Calculated properties

Within r2SCAN+rVV10, Sr2PtAs3 (Fmmm) is found to have a formation energy relative to the convex hull of 101 meV/atom, a cohesive energy of the solid of 4.18 eV atom⁻¹, a total DOS at the Fermi energy of 0.32 per eV per atom, a band-structure Sommerfeld coefficient γ_band of 4.56 mJ/(mol K²), a volumetric mass density of 6.72 g/cm3 and an E_form (SOC) of -0.974 eV atom⁻¹.
Cu₃PtSc₄ (P4/mmm) was studied in r2SCAN, where its formation energy relative to the convex hull equals 7 meV/atom, its cohesive energy of the solid equals 4.74 eV atom⁻¹, its total DOS at the Fermi energy equals 0.66 per eV per atom, its band-structure Sommerfeld coefficient γ_band equals 12.40 mJ/(mol K²), its volumetric mass density equals 6.85 g/cm3 and its E_form (SOC) equals -0.551 eV atom⁻¹.